With r2SCAN with spin–orbit coupling, we obtain for electrons in cubic cesium aluminate (CsAlO<sub>2</sub>) (#227) a maximum S²σ/τ at 300 K of 31 ×10¹⁰ W/(m K² s), a maximum S²σ/τ at 600 K of 68 ×10¹⁰ W/(m K² s) and a maximum S²σ/τ at 900 K of 96 ×10¹⁰ W/(m K² s).